SrCu$_{6}$P$_{2}$ (strontium copper phosphide) (P4/mmm)
functional: r²SCAN
wavelength at the reflectance minimum: 420 nm
reflectivity at the bottom of the spectral dip: 36 %

dipotassium oxalate (Pbam)
functional: r²SCAN
density-of-states mass of conduction electrons: 1.6 m_0
conduction band effective density of states N$_{c}$ at room temperature: 4.9e+19 cm^-3
splitting between the lowest and second-lowest conduction bands: 0.06 eV
hole eff. mass: 3.3 m_0
density of states effective mass of holes: 4.3 m_0
VB effective density of states at room temperature: 2.3e+20 cm^-3